DFT results

DFT-r2SCAN gives CsRbCuF6 (C2) a Cu local moment of 0.53 μ_B. DFT-PBEsol predicts that LaCe2In2 (Imm2) (-1.6% [100] uniaxial strain) has a DOS near EF (about ±0.2 eV) of 2.438 states/eV per atom, a spin polarisation of the electronic states near the Fermi level of 55.99 %, a maximum local spin moment of 0.586 μ_B, an E_strained − E_unstrained of 0.252 meV per atom and a tension-positive uniaxial stress of -0.356 GPa. r2SCAN+rVV10 predicts that ordered PtS1.25Te0.75 (P3m1) has a wavenumber of the lowest-lying optical phonon at the Brillouin zone centre (negative if imaginary) of 15.30 cm^-1. DFT-r2SCAN gives HfNbAs (Pnma) a calculated band gap Eg of 0.0 eV. DFT-r2SCAN predicts that Si3GeSn2 (I-4m2) (+2% (001) biaxial strain) has a volume per atom of 26 A^3/atom. DFT-r2SCAN predicts that CaB2C2 (I4/mcm) (temperature: 300) has a r2SCAN-BTE phonon thermal conductivity at 300 K, maximised over all directions of 44.65 W m⁻¹ K⁻¹, a Tr(κL)/3 of the isotopically pure material at 300 K (BTE, r2SCAN functional) of 38.97 W m⁻¹ K⁻¹, a proportion of heat-carrying phonon scattering due to four-phonon interactions in an r2SCAN BTE calculation at 300 K of 8.0 %, a κ-weighted median phonon MFP (r2SCAN, BTE, 300 K) of 27.7 nm, a lattice contribution to the thermal conductivity along a at 300 K (Boltzmann transport, r2SCAN functional) of 44.65 W m⁻¹ K⁻¹ and a b-axis κl at T = 300 K obtained by solving the BTE with the r²SCAN functional of 44.65 W m⁻¹ K⁻¹. DFT-HSE06 predicts that Ba2Au7Sb (P-4m2) has a calculated band gap Eg of 0.0 eV. DFT-r2SCAN gives a self-trapped electron in ordered Hg0.5Zn0.5S (Cm) (remark: no self-trapped carrier was found) a self-trapping energy of 0.00 eV. DFT-r2SCAN gives Zr2TiCo3 (Imma) a principal EFG component Vzz at the Ti site of -0.30 ×10²¹ V/m², a titanium electric field gradient (EFG) asymmetry parameter of 0.90, an absolute value of eQV_zz/h at the titanium nucleus of 1.81 MHz and a highest Ti NQR frequency of 0.354 MHz. r2SCAN+rVV10 with HSE06 band edges predicts that chlorine-site sulfur (S_{Cl}) in antifluorite K2PtCl6 has an emission linewidth at 300 K for hole capture by the -1 charge state of 0.40 eV. DFT-r2SCAN gives LuIrZn4 (F-43m) a formation energy per atom of -0.5 eV/atom. DFT-r2SCAN gives the (01-12) surface of Pt7Al3O6 (P-3m1) a work function of 5.4 eV. r2SCAN+rVV10 with HSE06 band edges predicts that tetragonal NbBO4(100)/triclinic Nb2Se9(010) has a valence band offset (NbBO4 relative to Nb2Se9) of -2.27 eV and a conduction band offset (NbBO4 relative to Nb2Se9) of 0.549 eV. r2SCAN with HSE06 band edges predicts that Ag on Ge(111) has a Schottky barrier to the conduction band of 0.67 eV and a Schottky barrier to the valence band of -0.02 eV. As measured, Ag on Ge has a Schottky barrier for electrons of 0.54 eV (300 K). DFT-r2SCAN predicts that SrMgIn2 (Pnma) has an unscreened free-electron (Drude) plasma energy of 2.54 eV, a minimum principal-axis bare plasma energy ħω_p,min of 2.22 eV, a lowest plasmon frequency of 10.97 eV, a −Re(ε)/Im(ε) at a wavelength of 633 nm of 0.24, an αs (opaque sample) of 36 % and a luminous transmittance of a 10 nm thick film of 14 %. r2SCAN+rVV10 gives FeN2Se2 (C2/m) a spin polarisation of the current of -6 %. HSE06 with spin–orbit coupling predicts that holes in YSc2N3 (P-3m1) has a Seebeck coefficient at 900 K and a carrier concentration of 1e+18 cm⁻³ of 489 μV K⁻¹, a Seebeck coefficient at 900 K and a carrier concentration of 1e+19 cm⁻³ of 448 μV K⁻¹, a Seebeck coefficient at 900 K and a carrier concentration of 1e+20 cm⁻³ of 258 μV K⁻¹ and a Seebeck coefficient at 900 K and a carrier concentration of 1e+21 cm⁻³ of 102 μV K⁻¹. HSE06 with spin–orbit coupling gives holes in ZnGe(PO4)2 (C2/m) a peak relaxation-time-normalized power factor at 300 K of 5.8 ×10¹⁰ W/(m K² s), a peak relaxation-time-normalized power factor at 600 K of 15 ×10¹⁰ W/(m K² s) and a peak relaxation-time-normalized power factor at 900 K of 22 ×10¹⁰ W/(m K² s). DFT-r2SCAN predicts that EuCrO4 (I41/amd) (remark: without LO-TO splitting) has a highest phonon wavenumber at q = 0 (without LO–TO splitting) of 871 cm^-1. DFT-r2SCAN predicts that Rb2AmTe3O12 (R-3m) has an electron occupation of the 4p subshell per rubidium atom of 6.0, a VBM-referenced center of mass of the occupied Rb 4p partial DOS of -9.85 eV, an electron occupation of the 6d subshell per americium atom of 1.4, a VBM-referenced center of mass of the occupied Am 6d partial DOS of -3.89 eV, an electron occupation of the 5f subshell per americium atom of 5.9 and a VBM-referenced center of mass of the occupied Am 5f partial DOS of -1.08 eV. DFT-r2SCAN predicts that MnPdZnGa (F-43m) has a Fermi-level DOS projected onto Mn 3d orbitals (per eV per Mn atom) of 0.46, a Fermi-level DOS projected onto Pd 4d orbitals (per eV per Pd atom) of 0.25, a Fermi-level DOS projected onto Zn 3d orbitals (per eV per Zn atom) of 0.007, a Fermi-level DOS projected onto Ga 4s orbitals (per eV per Ga atom) of 0.071 and a Fermi-level DOS projected onto Ga 4p orbitals (per eV per Ga atom) of 0.31. DFT-r2SCAN gives La2NiRh4As3 (P-4m2) (remark: metallic, and in good metals electrons carry most of the heat) a B/G of 2.87, a speed of longitudinal sound waves of 4.89 km s⁻¹, a transverse acoustic velocity of 2.39 km s⁻¹, a vm of 2.68 km s⁻¹, a Debye temperature of 304 K and an amorphous limit of the lattice thermal conductivity of 0.78 W m⁻¹ K⁻¹. r2SCAN+U gives Pb4MnSb3O13 (Cm) a mh at 5° to the (001) plane normal of 3.3 m_0, a hole effective mass along b of 4.5 m_0 and a hole effective mass at 5° from the a axis of 12 m_0. DFT-r2SCAN gives Ti2NbIr (P42/mmc) an average QTAIM charge of Ti of 1.05 e, an average QTAIM charge of Nb of 0.58 e and an average QTAIM charge of Ir of -2.69 e.